According to r²SCAN, ScVC2 (R-3m) has a unit cell volume (hexagonal axes, Z = 3) of 125.3 Å³.
At the r²SCAN+D3(BJ) level, Hf2ZrTiS4Se4 (C2/m) shows a conventional cell volume of 555.5 Å³ and a number of formula units Z of 2.
According to HSE06, ZrNbPd2Ga2 (Pm) has a unit cell volume of 96.95 Å³ and a number of formula units Z of 1.
According to r²SCAN, Na3BP2O8 (C2/c) has a volume of the unit cell of 1309 Å³ and a number of formula units Z of 8.
At the PET-OMAD-S (machine-learned potential) level, Ti3InN4 (Pm-3m) shows a conventional cell volume (Z = 1) of 81.57 Å³ and a volume per atom of 10.20 Å³.
According to MACE-MPA-0 (machine-learned potential), LaAuSe2 (Pnnm) has a unit-cell volume of 230.8 Å³, a number of atoms in the cell of 8 and a volume per atom of 28.85 Å³.
According to r²SCAN, ScInN2 (R-3m) has a cell volume (hexagonal axes) of 143.9 Å³, a number of atoms in the cell of 12 and a volume per atom of 12.00 Å³.
At the BEEF-vdW level, TaCuTe5 (Cmcm) shows a unit cell volume (28 atoms) of 825.7 Å³.
According to optB88-vdW, SrPbAsI (R3m) has a volume of the unit cell (hexagonal axes, 12 atoms) of 430.7 Å³.
According to r²SCAN, Ca2NbSnO6 (I4/m) has a cell volume of 254.5 Å³, a number of atoms in the cell of 20 and a volume per atom of 12.72 Å³.
According to CHGNet 0.3.0 (machine-learned potential), W2MoSi6 (C222) has a unit cell volume of 245.0 Å³ and a number of atoms in the cell of 18.
At the PET-OMat-S (machine-learned potential) level, LaNi2GeN (Cmcm) shows a unit cell volume of 295.4 Å³, a number of formula units Z of 4 and a volume per atom of 14.77 Å³.
According to PBE, Li4Mg8Ga3Ag (Pm-3m) has a unit cell volume of 297.7 Å³ and a number of formula units Z of 1.
At the HSE06 level, Sc4TeSe5 (C2) shows a unit-cell volume (20 atoms) of 504.4 Å³.
At the r²SCAN level, ZrSiS (P4/nmm) shows a unit cell volume (6 atoms) of 102.6 Å³.
According to r²SCAN, MgPt6Al (P4/mmm) has a cell volume V (Z = 1) of 119.4 Å³.
At the HSE06 level, AuSbSe2 (R-3m) shows a cell volume V (hexagonal axes) of 366.2 Å³, a number of atoms in the cell of 12 and a volume per atom of 30.52 Å³.
At the r²SCAN level, Ce2PdS4 (Fdd2) shows a unit cell volume (56 atoms) of 1227 Å³.
At the PBEsol level, HgMg3Te4 (Amm2) shows a unit cell volume of 538.9 Å³, a number of atoms in the cell of 16 and a volume per atom of 33.68 Å³.
According to PET-OMat-S (machine-learned potential), Rb3K3Cd6AsP5 (P31m) has a conventional cell volume of 549.0 Å³, a number of atoms in the cell of 18 and a volume per atom of 30.50 Å³.
According to r²SCAN, Sr2ZnWO6 (P21/c) has a unit cell volume of 250.0 Å³, a number of formula units Z of 2 and a volume per atom of 12.50 Å³.
At the HSE06 level, MgCdHg2Te4 (I-42m) shows a unit cell volume of 559.1 Å³ and a number of atoms in the cell of 16.
At the r²SCAN level, B2 MgLi shows a cell volume (2 atoms) of 39.77 Å³.
According to HSE06, Ti7GaN2 (Fm-3m) has a unit cell volume (Z = 4) of 555.8 Å³.
According to PBEsol, Zn8S6TeSe (Pm) has a unit cell volume of 330.1 Å³ and a number of formula units Z of 1.
According to r²SCAN, Rh3Zn2Sb (P-3m1) has a volume of the unit cell of 87.05 Å³ and a number of atoms in the cell of 6.
According to r²SCAN+U, CrTiF6 (C2/m) has a unit cell volume (Z = 2) of 210.6 Å³.
According to r²SCAN, Ti3PdPt2In3 (P-6) has a unit cell volume (Z = 1) of 158.4 Å³.
At the SCAN+rVV10 level, LaZrSi (P4/nmm) shows a volume of the conventional unit cell (Z = 2) of 148.9 Å³.
According to r²SCAN, orthorhombic tridymite (SiO2) (C2221) has a cell volume V of 357.7 Å³ and a number of atoms in the cell of 24.
At the r²SCAN level, YWN3 (C2/m) shows a volume of the conventional unit cell of 288.2 Å³ and a number of formula units Z of 4.
According to r²SCAN, Zr5Hg2Pb2C2N2 (P-3m1) has a unit cell volume of 229.6 Å³, a number of atoms in the cell of 13 and a volume per atom of 17.66 Å³.